Calculated properties

[r2SCAN+U] monoclinic Ba5SrLa2Fe4O15 in Cc: atomic volume = 16 Å3/atom
[r2SCAN+rVV10] orthorhombic BaCeCuSeS2 in Cmcm: effective mass of electrons along the crystallographic a axis = 0.47 m_e, b-axis electron effective mass = 1.1 m_e, electron effective mass along the c axis = 1.1 m_e
[r2SCAN+rVV10] B1 MgO(100) on a cubic PbS(100) substrate: work of separation (WoS) = 0.512 J m-2, smallest cross-interface atomic separation = 2.98 Å, interface dipole (ID) = 0.104 eV
[DFT-r2SCAN] orthorhombic Zr6RuRh5 in Cmmm: CIELAB lightness L* = 71, a* = 6, CIE 1976 b* coordinate = 3, CIE 1976 a,b chroma = 7
[r2SCAN with HSE06's shift] a-Al0.65Nb0.35O1.85 (remark: a learned potential made the glass): computed optical band gap (Tauc) = 4.237 eV, real part of the refractive index at 633 nm = 1.937
[HSE06 with spin–orbit coupling] hexagonal Yb4Mg3H14 in P-62m, electrons as charge carriers: maximum PF/τ at 300 K = 17 ×10¹⁰ W/(m K² s), maximum PF/τ at 600 K = 35 ×10¹⁰ W/(m K² s), maximum PF/τ at 900 K = 51 ×10¹⁰ W/(m K² s)
[DFT-HSE06] monoclinic CuUCl6 in Cm: computed lowest direct bandgap = 2.55 eV
[DFT-HSE06] orthorhombic BaMg2CrN4 in Pmn21: computed lowest direct bandgap = 2.64 eV, bandgap calculated with spin–orbit coupling (SOC) = 2.60 eV